We ran DFT (r2SCAN) on the silver telluride Ag3Te2 (space group P4mm, #99) and found that its unit cell volume (5 atoms) is 125.5 Å³.
We ran SevenNet-0 (machine-learned potential) on the titanium niobium oxide TiNbO4 (space group I41/a, #88) and found that its unit cell volume is 251.5 Å³ and its number of formula units Z is 4.